Simulation summary

formula	symmetry	method	result
LaRh2GeP	#107	PET-OMAD-S (machine-learned potential)	unit cell volume (Z = 2) 172.0 Å³
ordered Mg0.6Zn0.4O	#139	PBEsol	unit cell volume 190.3 Å³; number of atoms in the cell 20
AgCuIn4	#123	PBEsol	unit cell volume (6 atoms) 131.7 Å³
Fe4Co3Al	Im-3m	r2SCAN	unit cell volume (Z = 2) 188.6 Å³
Ba3Sr3AgIn2	#189	r2SCAN	unit cell volume 378.2 Å³; number of atoms in the cell 9
La8P3Se4S	#166	r2SCAN+rVV10	unit cell volume (hexagonal axes, Z = 3) 1323 Å³
FeNi	Pmma	r2SCAN	unit cell volume 45.04 Å³; number of formula units Z 2; volume per atom 11.26 Å³
Sr4MgZn3	#65	PET-OMAD-S (machine-learned potential)	unit cell volume 471.1 Å³; number of formula units Z 2; volume per atom 29.44 Å³
Mg2Al2S3Te2	#164	vdW-DF-cx	unit cell volume 214.5 Å³; number of atoms in the cell 9
Mn10FeOs	P1	SevenNet-l3i5 (machine-learned potential)	unit cell volume 135.1 Å³; number of atoms in the cell 12
Sc2Ti3N6	C2/m	r2SCAN	unit cell volume 241.3 Å³; number of formula units Z 2; volume per atom 10.97 Å³
cubic AlP	-	WC	unit cell volume 164.1 Å³; number of atoms in the cell 8